MgCdSe2 (space group R-3m, #166) | DFT (LDA) | unit cell volume (hexagonal axes) 247.7 Å³ | number of formula units Z 3
Ba2CuSn2F14 (space group C2/c, #15) | r2SCAN+U | unit cell volume (Z = 4) 1158 Å³
CsRb2K2LiBi2 (space group R-3m) | DFT-HSE06 | volume of the unit cell (hexagonal axes) 1033 Å³ | number of atoms in the cell 24
TlNdSe2 (space group R-3m, #166) | r2SCAN+rVV10 | unit cell volume (hexagonal axes) 364.4 Å³ | number of atoms in the cell 12 | volume per atom 30.37 Å³
Li5BO4 (space group Pmmn) | DFT-PBE | unit cell volume 163.6 Å³ | number of atoms in the cell 20
Pb2ZnSn2Te5 (space group P4mm) | DFT-r2SCAN | unit cell volume 309.0 Å³ | number of atoms in the cell 10
Y6C2N (space group C2/m, #12) | DFT-PBEsol | volume of the unit cell (18 atoms) 387.2 Å³
Si13CO28 (space group I-4, #82) | PBE0 | cell volume (Z = 2) 1195 Å³
Ni5Co4S8 (space group F-43m) | DFT-PBE | unit-cell volume (Z = 4) 991.4 Å³ | volume per atom 14.58 Å³
TiNbMo2 (space group C2/m, #12) | DFT (LDA) | volume of the conventional unit cell (Z = 2) 125.0 Å³ | volume per atom 15.62 Å³
Sm2MnTiO6 (space group P2_1/c, #14) | r2SCAN+U | unit cell volume (Z = 2) 243.4 Å³
TaFe2Al (space group P4/mmm, #123) | PET-OMat-S (machine-learned potential) | cell volume V (Z = 1) 52.19 Å³